{"compound": "monoclinic Cu-Au compound Cu5Au", "space_group": "Cm", "method": "r²SCAN", "density of states at the Fermi energy including spin-orbit interaction [per eV per atom]": 0.30}
{"compound": "monoclinic P1 Pt1 Te2 Y4", "space_group": "P2/m", "method": "r2SCAN+rVV10", "density of states at the Fermi energy including spin-orbit interaction [per eV per atom]": 0.53}
{"compound": "tetragonal Ba3 Cu2 Hg1 O10 Sr1 Tl2", "space_group": "I4mm", "method": "r²SCAN", "density of states at the Fermi energy including spin-orbit interaction [per eV per atom]": 0.06}
{"compound": "La5Sc4Sn4", "space_group": "I4/m", "method": "r²SCAN", "density of states at the Fermi energy including spin-orbit interaction [per eV per atom]": 0.59}
{"compound": "Ca8PdPt5", "space_group": "I-4", "method": "r²SCAN", "density of states at the Fermi energy including spin-orbit interaction [per eV per atom]": 0.35}
{"compound": "tetragonal Hf-Zn compound Hf2Zn", "space_group": "I4/mcm", "method": "r²SCAN", "density of states at the Fermi energy including spin-orbit interaction [per eV per atom]": 0.74, "cohesive energy per atom with spin-orbit coupling (SOC) [eV/atom]": 4.66}
{"compound": "tetragonal Lu-Os-Pd compound Lu2OsPd", "space_group": "P4/mmm", "method": "r²SCAN", "density of states at the Fermi energy including spin-orbit interaction [per eV per atom]": 0.24}
{"compound": "orthorhombic Nb-In-Sn compound Nb6InSn", "space_group": "Amm2", "method": "r²SCAN", "density of states at the Fermi energy including spin-orbit interaction [per eV per atom]": 0.73}
{"compound": "hexagonal Sr2PtCuP2 (strontium platinum copper phosphide)", "space_group": "P-6m2", "method": "r²SCAN", "density of states at the Fermi energy including spin-orbit interaction [per eV per atom]": 0.28}